First-principles data

- Nb3TeBr4Cl3 (P3m1): r²SCAN+rVV10 mean atomic volume 26.2 Å³ per atom
- Na3Tb2TmS6 (C2/m): hybrid DFT (HSE06) (remark: 4f levels left out) computed E_gap 3.20 eV
- C6H12N2S4 (P-1): rMGGAC median energy of optical excitations 5.967 eV
- BaMg2Ti2O7 (Imm2): r²SCAN shifted to the HSE06 gap direct absorption edge (α = 1 μm⁻¹) 4.55 eV, computed absorption threshold measured from the band-gap energy 0.71 eV, direct absorption edge (α = 10 μm⁻¹) 4.74 eV, coefficient of direct absorption for 589 nm light 0.00 per μm, η_max of an ideal 0.5 μm thick solar cell (direct transitions only) 0.0 %
- MoS2 (P63/mmc), Re on Mo's site, in the growth that favours it most: r²SCAN+rVV10 with HSE06 band edges (remark: further charges may be stable; The perfect crystal gains by a distortion that a defect or a carrier set off in another calculation, so it is probably unstable at 0 K, and these numbers are for the undistorted form) ΔEf(q = +1) with the Fermi energy at the VBM -0.09 eV, ΔEf(q = -1) with the Fermi energy at the VBM 2.83 eV
- amorphous 52.7Al2O3–35.1SiO2–12.2CaO (mol%): r²SCAN+rVV10 (remark: a learned potential made the glass) dielectric constant (electronic part) 2.67, static dielectric constant κ 7.65
- TiZn5Sb (P4/mmm): PBEsol+DMFT long-time d-shell moment in the paramagnet (maximum over sites) 0.498 Bohr magnetons, largest instantaneous d-shell magnetic moment 1.840 Bohr magnetons, quasiparticle mass renormalisation 1.292
- Na3In3IrO8 (R-3m): DFT (r2SCAN) m*_DOS (electrons) 1.7 m0, effective density of states in the conduction band at 300 K 5.4e+19 per cm³, energy offset of the next same-spin conduction band 1.59 eV, energy offset to the CBM of the other spin channel 1.42 eV, effective hole mass 4.6 m0, hole DOS mass mdh 6.5 m0
- MgRhAuZn (Pmmm): DFT (r2SCAN) average Bader charge of Mg 1.62 e, average Bader charge of Rh -0.84 e, average Bader charge of Au -1.09 e, average Bader charge of Zn 0.32 e
- Eu3Pd2 (R-3): DFT (r2SCAN) incompressibility 39 GPa
- PtPdNiAl (Pmmm): hybrid DFT (HSE06) electronic density of states near the Fermi level (within about 0.4 eV) 0.200 states/eV per atom, spin polarization ratio near the Fermi energy -18.43 %, highest spin magnetic moment among all atomic sites 0.928 Bohr magnetons
- Ti5VZn4 (P4/mmm): r²SCAN + SOC mL(V) with spins along the c direction -0.022 Bohr magnetons, V orbital magnetic moment (spin quantization axis along a) -0.020 Bohr magnetons
- Y2Ir6B (Fm-3m): DFT (r2SCAN) EFG Vzz (Y) 0.00 ×10²¹ V/m², EFG Vzz (B) 0.00 ×10²¹ V/m²
- Fe6BC (Pmc21): DFT (r2SCAN) G 54 GPa, Young's modulus E 149 GPa
- Cu3InTiTe4 (P21/m), v_Ti defect: r²SCAN+rVV10 with HSE06 band edges (remark: further charges may be stable; By its imaginary polar vibration the perfect crystal would distort at 0 K, and these numbers are for the undistorted form) trap level Et − Ev (-2/0) 0.30 eV, trap depth Ec − Et (-2/0) 0.65 eV, trap level Et − Ev (-4/-2) 0.74 eV, trap depth Ec − Et (-4/-2) 0.21 eV
- Cs2Pd3Se4 (Fmmm): HSEsol net magnetization 0.00 μ_B/atom
- C2H14CuF8N2O4V2 (P-1): r²SCAN+U+rVV10 convex hull distance ΔE_hull 83 meV atom⁻¹, D_calc 2.58 g/cm^3
- Pb2MgReO6 (Fm-3m): hybrid DFT (HSE06) max abs(m) in Re atomic spheres 0.50 Bohr magnetons
- La2CoAg (Amm2): DFT (r2SCAN) plasma energy 1.93 eV, Fermi-surface rms average of vF 2.37 ×10⁵ m/s, ρλ 33.5 ×10⁻¹⁶ Ω m², lowest plasma frequency ωp 1.67 eV, maximum plasma frequency 2.14 eV, ρ × λ (best axis) 27.4 ×10⁻¹⁶ Ω m²
- Mn2VF8 (I-42m): r²SCAN+U computed E_gap 0.77 eV
- VNi9Sb2 (P4/mmm): DFT (r2SCAN) EFG Vzz (V) 1.03 ×10²¹ V/m², vanadium electric field gradient (EFG) asymmetry parameter 0.00, magnitude of e²qQ/h at the V site 1.30 MHz, highest V NQR frequency 0.278 MHz, EFG Vzz (Sb) 2.81 ×10²¹ V/m², antimony electric field gradient (EFG) asymmetry parameter 0.00
- FeNiHf2O6 (R3): DFT (r2SCAN) (remark: doubtful: two programs disagree under PBEsol) formation enthalpy -2.71 eV/atom
- GdNiAl (P-62m), (10-10) surface plane, t_film = 11.8 Å: HISS work function Φ 2.93 eV
- Cs3Hg2PdF9 (P-3m1): DFT (r2SCAN) m*_DOS (electrons) 0.46 m0, effective density of states in the conduction band at 300 K 7.9e+18 per cm³, energy offset of the next same-spin conduction band 0.27 eV, effective hole mass 1.1 m0, hole DOS mass mdh 2.3 m0, effective density of states in the valence band at 300 K 8.8e+19 per cm³